According to r2SCAN+rVV10, harmonic, InAl4N5 [Cmc21] has a band-edge frequency ratio f_upper/f_lower of the first phononic bandgap calculated with r2SCAN (1 if no gap exists) of 1.04, a DFT-r2SCAN zero point energy of 91.3 meV per atom and a r²SCAN-calculated S_vib at 298 K of 123 J/(mol K).

According to r2SCAN, harmonic, tetragonal Ni4Cu3Si [I4/mmm] has a band-edge frequency ratio f_upper/f_lower of the first phononic bandgap calculated with r2SCAN (1 if no gap exists) of 1, a DFT-r2SCAN zero point energy of 38.7 meV per atom and a r²SCAN-calculated S_vib at 298 K of 222.4 J/(mol K).

At the r2SCAN, harmonic level, rhombohedral LuAl(BO3)2 [R-3] shows a band-edge frequency ratio f_upper/f_lower of the first phononic bandgap calculated with r2SCAN (1 if no gap exists) of 1.11, a DFT-r2SCAN zero point energy of 104.0 meV per atom and a r²SCAN-calculated S_vib at 298 K of 134 J/(mol K).

At the r2SCAN, harmonic level, cubic Cs2Mo3Te4 [Pm-3m] shows a band-edge frequency ratio f_upper/f_lower of the first phononic bandgap calculated with r2SCAN (1 if no gap exists) of 1.3, a DFT-r2SCAN zero point energy of 24.3 meV per atom and a r²SCAN-calculated S_vib at 298 K of 392.4 J/(mol K).

According to r2SCAN, harmonic, tetragonal NbPd2Pt [I4/mmm] has a band-edge frequency ratio f_upper/f_lower of the first phononic bandgap calculated with r2SCAN (1 if no gap exists) of 1, a DFT-r2SCAN zero point energy of 26.3 meV per atom and a r²SCAN-calculated S_vib at 298 K of 144.4 J/(mol K).

At the r2SCAN+rVV10, harmonic level, monoclinic ScH2Br [P21/c] shows a band-edge frequency ratio f_upper/f_lower of the first phononic bandgap calculated with r2SCAN (1 if no gap exists) of 2.11, a DFT-r2SCAN zero point energy of 120.0 meV per atom and a r²SCAN-calculated S_vib at 298 K of 76.4 J/(mol K).

At the r2SCAN, harmonic level, rhombohedral Sc8C3N [R-3m] shows a band-edge frequency ratio f_upper/f_lower of the first phononic bandgap calculated with r2SCAN (1 if no gap exists) of 1.05, a DFT-r2SCAN zero point energy of 56.9 meV per atom and a r²SCAN-calculated S_vib at 298 K of 241 J/(mol K).

At the r2SCAN, harmonic level, hexagonal CaZn5 [P6/mmm] shows a band-edge frequency ratio f_upper/f_lower of the first phononic bandgap calculated with r2SCAN (1 if no gap exists) of 1, a DFT-r2SCAN zero point energy of 25.7 meV per atom and a r²SCAN-calculated S_vib at 298 K of 225.0 J/(mol K).

At the r2SCAN+D4, harmonic level, GaGeSe [R-3m] shows a band-edge frequency ratio f_upper/f_lower of the first phononic bandgap calculated with r2SCAN (1 if no gap exists) of 1.07, a DFT-r2SCAN zero point energy of 32.0 meV per atom and a r²SCAN-calculated S_vib at 298 K of 103.2 J/(mol K).

According to r2SCAN, harmonic, Sc2InS [P63/mmc] has a band-edge frequency ratio f_upper/f_lower of the first phononic bandgap calculated with r2SCAN (1 if no gap exists) of 1.32, a DFT-r2SCAN zero point energy of 36.8 meV per atom and a r²SCAN-calculated S_vib at 298 K of 127.2 J/(mol K).

At the r2SCAN+rVV10, harmonic level, half-Heusler ScPtSb shows a band-edge frequency ratio f_upper/f_lower of the first phononic bandgap calculated with r2SCAN (1 if no gap exists) of 1.33, a DFT-r2SCAN zero point energy of 30.2 meV per atom and a r²SCAN-calculated S_vib at 298 K of 102.6 J/(mol K).

According to r2SCAN, harmonic, tetragonal PtGe3O8 [P-421m] has a band-edge frequency ratio f_upper/f_lower of the first phononic bandgap calculated with r2SCAN (1 if no gap exists) of 1.14, a DFT-r2SCAN zero point energy of 82.7 meV per atom and a r²SCAN-calculated S_vib at 298 K of 173 J/(mol K).